First-principles data

Task: estimate the r²SCAN+rVV10 result for BaGaAlTe4 (space group P4/nbm).
Answer: isochoric heat capacity (50 K) 84.7 J/(mol K), isochoric heat capacity (100 K) 130.2 J/(mol K), isochoric heat capacity (200 K) 158.9 J/(mol K), isochoric heat capacity (298 K) 166.6 J/(mol K), isochoric heat capacity (600 K) 172.9 J/(mol K) and isochoric heat capacity (1000 K) 173.6 J/(mol K)

Q: What does r²SCAN+rVV10 give for K6MnS4 (space group P63mc)?
A: The vibrational entropy (50 K) is 47 J/(mol K), the vibrational entropy (100 K) is 147 J/(mol K), the vibrational entropy (200 K) is 302 J/(mol K), the vibrational entropy (298 K) is 405 J/(mol K), the vibrational entropy (600 K) is 592 J/(mol K) and the vibrational entropy (1000 K) is 730 J/(mol K).

Q: What does PBEsol+DMFT give for TaVIr2 (space group I-4m2)?
A: The electronic heat capacity coefficient γ is 11.116 mJ/(mol K²).

Task: estimate the r2SCAN result for Sr2PtGe2 (space group C2/m).
Answer: energy above hull 80 meV/atom, cohesive energy 4.21 eV/atom, states at Fermi level 0.45 per eV per atom, unenhanced Sommerfeld coefficient 5.30 mJ/(mol K²), density 6.82 g/cm³ and formation energy with spin-orbit coupling -0.799 eV/atom

Q: What does r2SCAN give for NdNi2Al3 (space group P6/mmm)?
A: The isochoric heat capacity (50 K) is 33.0 J/(mol K), the isochoric heat capacity (100 K) is 81.0 J/(mol K), the isochoric heat capacity (200 K) is 123.0 J/(mol K), the isochoric heat capacity (298 K) is 136.2 J/(mol K), the isochoric heat capacity (600 K) is 146.4 J/(mol K) and the isochoric heat capacity (1000 K) is 148.2 J/(mol K).

Q: What does r2SCAN give for CaMg2WN4 (space group Pmn21)?
A: The vibrational entropy (50 K) is 8.0 J/(mol K), the vibrational entropy (100 K) is 31.2 J/(mol K), the vibrational entropy (200 K) is 88.0 J/(mol K), the vibrational entropy (298 K) is 139.2 J/(mol K), the vibrational entropy (600 K) is 255.2 J/(mol K) and the vibrational entropy (1000 K) is 351.2 J/(mol K).

Q: What does r2SCAN give for Ca2CoB10 (space group Pbam)?
A: The energy above hull is 19 meV/atom, the cohesive energy is 5.88 eV/atom, the states at Fermi level is 0.05 per eV per atom, the unenhanced Sommerfeld coefficient is 1.4 mJ/(mol K²) and the density is 3.16 g/cm³.

Task: estimate the r²SCAN+U result for KTi3F9 (space group C2).
Answer: energy above hull 41 meV/atom, states at Fermi level 0.24 per eV per atom, unenhanced Sommerfeld coefficient 7.3 mJ/(mol K²) and density 2.91 g/cm³

Q: What does r2SCAN give for Y9Al3N2 (space group P-3m1)?
A: The energy above hull is 52 meV/atom, the cohesive energy is 4.88 eV/atom, the states at Fermi level is 0.71 per eV per atom, the unenhanced Sommerfeld coefficient is 23.5 mJ/(mol K²) and the density is 4.57 g/cm³.

Task: estimate the r2SCAN result for YMnRuGe2 (space group I-4m2).
Answer: energy above hull 0.0 meV/atom, cohesive energy 4.96 eV/atom, states at Fermi level 0.30 per eV per atom, unenhanced Sommerfeld coefficient 3.50 mJ/(mol K²) and density 7.45 g/cm³

Task: estimate the r2SCAN result for La2In3 (space group P4/mbm).
Answer: energy above hull 32 meV/atom, cohesive energy 3.66 eV/atom, states at Fermi level 0.64 per eV per atom, unenhanced Sommerfeld coefficient 7.50 mJ/(mol K²) and density 6.82 g/cm³

Q: What does r2SCAN give for Pt2VGa (space group P4/mmm)?
A: The energy above hull is 70 meV/atom, the cohesive energy is 5.34 eV/atom, the states at Fermi level is 0.34 per eV per atom, the unenhanced Sommerfeld coefficient is 3.24 mJ/(mol K²), the density is 14.51 g/cm³ and the formation energy with spin-orbit coupling is -0.599 eV/atom.